First-principles data

Crystal	Symmetry	Theory	Result
B3 aluminium antimonide	-	SevenNet-0 (machine-learned potential)	volume of the conventional unit cell (8 atoms) 241.9 Å³; volume per atom 30.24 Å³
PtNiSi2	Pmn2_1	DFT (LDA)	cell volume 106.1 Å³; number of atoms in the cell 8; volume per atom 13.26 Å³
InAlN2	P3m1	r2SCAN+D3(BJ)	unit cell volume 51.21 Å³; number of formula units Z 1; volume per atom 12.80 Å³
InSc3Al2N6	Cm	PET-MAD-S 1.6 (machine-learned potential)	cell volume V 296.2 Å³; number of atoms in the cell 24
Sc6P2Te3S	C2/m	DFT-r2SCAN	volume of the conventional unit cell 521.3 Å³; number of atoms in the cell 24
InGa3Al8As12	Cm	DFT-PBEsol	conventional cell volume 1121 Å³; number of formula units Z 2; volume per atom 23.35 Å³
scheelite hafnium germanate	-	SevenNet-l3i5 (machine-learned potential)	unit cell volume 253.7 Å³; number of atoms in the cell 24; volume per atom 10.57 Å³
BaSn3S4	Cmmm	DFT-PBEsol	unit cell volume 413.4 Å³; number of atoms in the cell 16
Ba3P14	P-1	r2SCAN+rVV10	volume of the unit cell (17 atoms) 440.8 Å³
Zn2GaMg	Pmma	DFT-PBEsol	cell volume (Z = 2) 130.1 Å³; volume per atom 16.26 Å³
Li4NbS2Cl3	P-6m2	r2SCAN+rVV10	conventional cell volume (20 atoms) 315.4 Å³; volume per atom 15.77 Å³
AcRhBi	F-43m	r2SCAN+rVV10	unit cell volume (12 atoms) 342.5 Å³